formula & space group & functional & permittivity at 633 nm (ε1) & permittivity at 633 nm (ε2) \\
\hline
Au$_3$Bi$_4$Pd & Pmm2 & r2SCAN & -16 & 22 \\
NiSi$_2$Zr & Cmcm & r2SCAN & 0.45 & 23 \\
NiRhZn$_3$ & Cmcm & r2SCAN & -5.1 & 18 \\
AgGaSr & P6$_3$/mmc & r2SCAN & -11 & 7.8 \\
CaYZnGa & F-43m & r2SCAN & 7.1 & 21 \\
Mg5ZrAg6 & Immm & r2SCAN & -15 & 18 \\
AgSb$_2$Te$_3$ & Immm & r2SCAN+rVV10 & -24 & 35 \\
Ga$_2$Y$_5$Zn & I4/mcm & r2SCAN & -8.3 & 10 \\
GeRhTm & Pnma & r2SCAN & 5.0 & 13 \\
Cu$_4$Ni & R$\bar{3}$m & r2SCAN & -12 & 14 \\
Au$_3$BiMg$_4$ & R$\bar{3}$m & r2SCAN & -20 & 17 \\
HfPd8Al2 & Immm & r2SCAN & -1.4 & 23 \\
IrLaMg & P$\bar{6}$2m & r2SCAN & 0.24 & 20 \\
MoNb$_{14}$Zn & P4/mmm & r2SCAN & -14 & 26 \\
CuS$_8$Sn$_4$ & F$\bar{4}$3m & r2SCAN & 7.4 & 2.6 \\
C$_2$ISr$_2$ & P$\bar{1}$ & r2SCAN+rVV10 & 2.0 & 3.5 \\